First-principles data

IrPS [P213, No. 198]; HSE06; unit cell volume (12 atoms) 179.2 Å³; volume per atom 14.93 Å³